Y5Ru4Zn (space group P4/mmm) by r2SCAN meta-GGA → electric field gradient V_zz at Zn -0.70 ×10²¹ V/m², asymmetry parameter η of the Zn EFG tensor 0.00, magnitude of the Zn quadrupole coupling constant 2.07 MHz, highest pure quadrupole resonance frequency of zinc 0.621 MHz